{"compound": "Mn6FeIr", "space_group": "P4/mmm", "method": "r²SCAN", "unit-cell volume (8 atoms) [Å³]": 109.1}
{"compound": "Mn4FePd3", "space_group": "Pmmm", "method": "SevenNet-l3i5 (machine-learned potential)", "unit-cell volume (8 atoms) [Å³]": 115.3, "volume per atom [Å³]": 14.41}
{"compound": "In4SiS3", "space_group": "Fmmm", "method": "PBEsol", "cell volume (Z = 4) [Å³]": 681.5}
{"compound": "Ba2SrPbTe4", "space_group": "P2/m", "method": "PET-MAD-S 1.6 (machine-learned potential)", "unit cell volume (8 atoms) [Å³]": 317.2}